r2SCAN+rVV10 gives GeAsSe [C2/m] (at 600 K) a median velocity of phonons carrying heat along the worst-conducting direction of 1.1 km/s and a median relaxation time of heat-carrying phonons along the lowest-κ direction of 12 ps.

HSE06 gives Y2TeSe [P4mm] a calculated electronic band gap of 0.0 eV.

r2SCAN+rVV10 gives MgHfIr2 [Fm-3m] a mean atomic volume of 16 Å3/atom.

r²SCAN gives Li2EuHfF8 [I-4] a density of states effective mass for electrons of 24 m_e, a Nc at room temperature of 3e+21 per cm³, an energy of the next same-spin conduction band above the lowest conduction band of 0.47 eV, a separation between the spin-up and spin-down conduction band minima of 0.00 eV and a ΔE to next VB (same spin) of 0.02 eV.